First-principles data

Task: estimate the r²SCAN shifted to the HSE06 gap result for Pb12Ta9O20F29 (I4/m).
Answer: ordinary refractive index at 589 nm 1.95 and n (E ∥ c, λ = 589 nm) 2.01

Q: What does r2SCAN meta-GGA give for LaY3Ni8 (R3m)?
A: The principal component of the electric field gradient at the lanthanum site is -0.72 ×10²¹ V/m², the η_Q(La) is 0.00, the absolute value of eQV_zz/h at the lanthanum nucleus is 3.59 MHz and the position of the highest-frequency peak in the lanthanum NQR spectrum is 0.770 MHz.

Task: estimate the r²SCAN and r²SCAN+rVV10 result for HgZnSe2 (Pmn21).
Answer: ion-clamped dielectric constant 8.72, ionic permittivity 6.18, refr. index 2.95, optical birefringence 0.166, sub-gap reflectivity R 0.244 and clamped-ion polarisability 17.5 Å³ per formula unit

Task: estimate the r2SCAN meta-GGA result for ordered Cd0.25Hg0.25Zn0.5S (Cm) (pressurized to 4 GPa).
Answer: computed E_g (direct) 1.506 eV

Q: What does r2SCAN meta-GGA give for olivine-type NaHoGeO4 (T = 300 K)?
A: The frequency below which phonons contribute 50% of κ_L is 53 1/cm and the frequency below which phonons contribute 90% of κ_L is 130 1/cm.

Task: estimate the r2SCAN meta-GGA result for mullite-type Bi2Al4O9.
Answer: highest polar LO phonon frequency 948 1/cm

Q: What does r2SCAN meta-GGA give for PdAu3Zn2 (C2/m)?
A: The Pd 4d projected DOS at the Fermi level (states/eV per Pd atom) is 0.20, the Au 5d projected DOS at the Fermi level (states/eV per Au atom) is 0.070 and the Zn 3d projected DOS at the Fermi level (states/eV per Zn atom) is 0.007.

Task: estimate the MACE-MPA-0 (machine-learned potential) result for Sn3Ge2Si7 (P3m1) (+2% biaxial strain in the (11-20) plane, other dimensions held).
Answer: strain energy 9.638 meV per atom and ⟨σ_∥⟩ (tension positive) 2.990 GPa